Task: estimate the DFT-r2SCAN result for LaIrZn3 [Cmcm, No. 63].
Answer: ρλ figure of merit along the worst transport axis 23.1 ×10⁻¹⁶ Ω m²